Q: What does DFT-r2SCAN give for Nb4InSiC2 (space group P-6m2)?
A: The elastic tensor component C11 is 283 GPa, the elastic tensor component C12 is 98.2 GPa, the elastic tensor component C13 is 164 GPa, the elastic tensor component C33 is 277 GPa and the elastic tensor component C44 is 142 GPa.

Q: What does r2SCAN+rVV10 and r2SCAN give for MgHg2Te3 (space group Cmc21)?
A: The elastic tensor component C44 is 10.7 GPa, the elastic tensor component C55 is 10.3 GPa and the elastic tensor component C66 is 11.4 GPa.

Task: estimate the r2SCAN+U result for Ag2MgMnO4 (space group P2/m).
Answer: elastic tensor component C44 13.8 GPa, elastic tensor component C55 15.2 GPa, elastic tensor component C66 79.1 GPa, elastic tensor component C15 0.1 GPa, elastic tensor component C25 -1.4 GPa and elastic tensor component C35 -4.8 GPa

Q: What does r2SCAN+rVV10 give for PdAs2F8 (space group C2/m)?
A: The elastic tensor component C44 is -0.1 GPa, the elastic tensor component C55 is 2.6 GPa, the elastic tensor component C66 is 12.3 GPa, the elastic tensor component C15 is 1.2 GPa, the elastic tensor component C25 is -1.8 GPa and the elastic tensor component C35 is 1.2 GPa.

Task: estimate the DFT-r2SCAN result for La4NiIr (space group C2/m).
Answer: elastic tensor component C44 13.3 GPa, elastic tensor component C55 16.2 GPa, elastic tensor component C66 14.1 GPa, elastic tensor component C15 -6.1 GPa, elastic tensor component C25 1.3 GPa and elastic tensor component C35 -6.0 GPa

Task: estimate the r2SCAN+rVV10 result for Ba2SnGeSe5 (space group Cmc21).
Answer: elastic tensor component C44 14.9 GPa, elastic tensor component C55 32.7 GPa and elastic tensor component C66 23.8 GPa

Task: estimate the DFT-r2SCAN result for Y5Sc3S8 (space group R-3m).
Answer: elastic tensor component C11 164 GPa, elastic tensor component C12 55.6 GPa, elastic tensor component C13 82.3 GPa, elastic tensor component C33 140 GPa, elastic tensor component C44 80.2 GPa and elastic tensor component C14 -35.9 GPa

Q: What does r2SCAN+rVV10 give for C3H6ClNO (space group P21/c)?
A: The elastic tensor component C44 is 5.4 GPa, the elastic tensor component C55 is 4.2 GPa, the elastic tensor component C66 is 9.6 GPa, the elastic tensor component C15 is 1.9 GPa, the elastic tensor component C25 is 1.6 GPa and the elastic tensor component C35 is 0.7 GPa.